DFT results

crystal, theory, total magnetic moment per formula unit [μB]
hexagonal C40 Si₂Ti, r²SCAN, 0.00